1. InPd₅S (P4/mmm): DFT (r2SCAN) DOS at the Fermi level 0.45 per eV per atom
2. CuFe₂Ga (I4/mmm): DFT (r2SCAN) DOS at the Fermi level 0.35 per eV per atom
3. SrTcMnP2 (I-4m2): DFT (r2SCAN) DOS at the Fermi level 0.35 per eV per atom
4. MnP-type cobalt monoarsenide: DFT (r2SCAN) DOS at the Fermi level 0.35 per eV per atom
5. CuAu3Zn (C2/c): DFT (r2SCAN) DOS at the Fermi level 0.26 per eV per atom
6. B₂Hf₂Ru₅W (P4/mbm): DFT (r2SCAN) DOS at the Fermi level 0.18 per eV per atom
7. AsPt₆SiSr₂ (R-3m): DFT (r2SCAN) DOS at the Fermi level 0.34 per eV per atom
8. FePtW₂ (I4/mmm): DFT (r2SCAN) DOS at the Fermi level 0.44 per eV per atom
9. Cu₂SeTe₂Zr (C2/m): DFT (r2SCAN) DOS at the Fermi level 0.025 per eV per atom
10. Ni₃Zr₇ (P6₃mc): DFT (r2SCAN) DOS at the Fermi level 1.06 per eV per atom
11. Ag₄F₃Se (I4/mmm): DFT (r2SCAN) DOS at the Fermi level 0.50 per eV per atom
12. CaMgIn (Pnma): DFT (r2SCAN) DOS at the Fermi level 0.57 per eV per atom
13. Au₈CaMg₂ (C2/m): DFT (r2SCAN) DOS at the Fermi level 0.24 per eV per atom
14. Fe₆GeMn₆Si₃ (R-3m): DFT (r2SCAN) DOS at the Fermi level 0.44 per eV per atom
15. Sr2Ru2Rh3B4 (Fmmm): DFT (r2SCAN) DOS at the Fermi level 0.44 per eV per atom
16. C₄NbTa₂Ti (P2/m): DFT (r2SCAN) DOS at the Fermi level 0.32 per eV per atom
17. Ti3InGa2 (P4/mmm): DFT (r2SCAN) DOS at the Fermi level 0.60 per eV per atom
18. InLa₈Mg₂ (C2/m): DFT (r2SCAN) DOS at the Fermi level 1.04 per eV per atom
19. Ga₄Pd (P-42₁c): DFT (r2SCAN) DOS at the Fermi level 0.33 per eV per atom
20. Y2Fe3Ni (R-3m): DFT (r2SCAN) DOS at the Fermi level 0.71 per eV per atom
21. C₂NbSn₂Zr₃ (P3m1): DFT (r2SCAN) DOS at the Fermi level 0.47 per eV per atom
22. Ba2PdZn3 (Fmmm): DFT (r2SCAN) DOS at the Fermi level 0.55 per eV per atom
23. In₂Mg₅Ti (Amm2): DFT (r2SCAN) DOS at the Fermi level 0.36 per eV per atom
24. AuSn (Fm-3m): DFT (r2SCAN) DOS at the Fermi level 0.43 per eV per atom
25. Mn₂NbPt (P4/mmm): DFT (r2SCAN) DOS at the Fermi level 0.36 per eV per atom
26. AuSnU (P6₃/mmc): DFT (r2SCAN) DOS at the Fermi level 0.34 per eV per atom
27. Ca₃Ga₂Sn₄ (C2/m): DFT (r2SCAN) DOS at the Fermi level 0.36 per eV per atom
28. La2Ni9Al (Cmmm): DFT (r2SCAN) DOS at the Fermi level 0.70 per eV per atom
29. Ge₂Pd₈Sn (Immm): DFT (r2SCAN) DOS at the Fermi level 0.28 per eV per atom
30. MnNa₂ScTe₄ (P2/m): r2SCAN+rVV10 DOS at the Fermi level 0.27 per eV per atom
31. Y2Ni3GaSn4 (P-4m2): DFT (r2SCAN) DOS at the Fermi level 0.36 per eV per atom
32. Ba₂P₇Pd₁₂ (P-3): DFT (r2SCAN) DOS at the Fermi level 0.59 per eV per atom